Q: What does vdW-DF-C09 give for Cs₂TiF₆ (caesium hexafluorotitanate) (space group #164)?
A: The conventional cell volume is 157.1 Å³ and the number of atoms in the cell is 9.

Task: estimate the SevenNet-l3i5+D3(BJ) (machine-learned potential) result for AgCN (silver cyanide) (space group #183).
Answer: volume of the unit cell (Z = 1) 52.31 Å³

Task: estimate the r²SCAN result for NbPt₅Ta₃ (space group #44).
Answer: cell volume 293.6 Å³ and number of formula units Z 2

Task: estimate the HSE result for ordered Pt₂Al₂.₅In₀.₅ (space group #8).
Answer: cell volume 331.8 Å³, number of atoms in the cell 20 and volume per atom 16.59 Å³

Q: What does HSE give for BiInO₄ (space group #13)?
A: The unit-cell volume (Z = 2) is 155.3 Å³ and the volume per atom is 12.94 Å³.

Q: What does GGA-PBEsol give for AsBi₃SeTe₅ (space group #8)?
A: The conventional cell volume (20 atoms) is 633.6 Å³.

Task: estimate the r2SCAN+rVV10 result for NaSnGaF6 (space group P3).
Answer: unit cell volume (Z = 1) 117.3 Å³ and volume per atom 13.04 Å³

Task: estimate the r2SCAN+rVV10 result for InO₁₆P₄Tl₃ (space group #10).
Answer: unit cell volume (24 atoms) 304.3 Å³

Q: What does r²SCAN give for Bi₂₄O₄₁V₂ (space group #16)?
A: The conventional cell volume (67 atoms) is 1088 Å³.

Q: What does r²SCAN give for Pb₁₄SiSn (space group #160)?
A: The conventional cell volume (hexagonal axes) is 1923 Å³ and the number of formula units Z is 3.

Q: What does GGA-PBEsol give for CsLiO₄Se (space group #216)?
A: The volume of the unit cell is 543.0 Å³ and the number of atoms in the cell is 28.

Q: What does r²SCAN give for HgLi₂S₂SnTe₂ (space group #5)?
A: The conventional cell volume (16 atoms) is 442.3 Å³.